DFT results

[r2SCAN+rVV10] BaLaThCu3Bi3Sb [Cc]: volume of the unit cell = 1021 Å³, number of formula units Z = 4, volume per atom = 25.53 Å³
[r2SCAN+rVV10] RbNa2Bi [Fm-3m]: unit-cell volume (16 atoms) = 500.5 Å³
[PET-MAD-S 1.6 (machine-learned potential)] GaSb [P4/mmm]: unit cell volume (Z = 3) = 144.2 Å³, volume per atom = 24.03 Å³
[PET-OMAD-S (machine-learned potential)] η-Cu2In: volume of the unit cell = 87.97 Å³, number of atoms in the cell = 6
[r2SCAN] tantalum tungsten germanide TaWGe [P-62m]: cell volume V = 143.3 Å³, number of atoms in the cell = 9
[PET-MAD-S 1.6 (machine-learned potential)] MgBe4S2Se3 [Imm2]: unit cell volume (Z = 2) = 351.6 Å³
[HSEsol] Os-Ga compound OsGa2 [Fddd]: cell volume = 330.7 Å³, number of formula units Z = 8
[PBEsol] TaNbSe5 [P1]: volume of the unit cell (Z = 3) = 545.1 Å³
[PBEsol] Ca2Cu3Al [P63/mmc]: cell volume = 211.1 Å³, number of formula units Z = 2, volume per atom = 17.59 Å³
[r2SCAN] sodium silver gold oxide Na2AgAuO4 [P2/m]: cell volume = 104.7 Å³, number of atoms in the cell = 8, volume per atom = 13.09 Å³
[PET-OMAD-S (machine-learned potential)] Ti2RuRh [Fm-3m]: cell volume (Z = 4) = 228.4 Å³
[r2SCAN] BeMg7S6Se2 [P3m1]: cell volume V (16 atoms) = 358.8 Å³
[rVV10] Mo4TeSSe6 [Cm]: cell volume = 518.5 Å³, number of formula units Z = 2
[r2SCAN+rVV10] Cs5IBr4 [Immm]: volume of the conventional unit cell = 979.2 Å³, number of formula units Z = 2
[r2SCAN] rubidium tantalum oxide RbTaO3 [Pm-3m]: unit cell volume = 65.60 Å³, number of formula units Z = 1, volume per atom = 13.12 Å³
[PET-OMat-S (machine-learned potential)] KAg4NBr2 [R-3m]: volume of the unit cell (hexagonal axes) = 580.5 Å³, number of atoms in the cell = 24, volume per atom = 24.19 Å³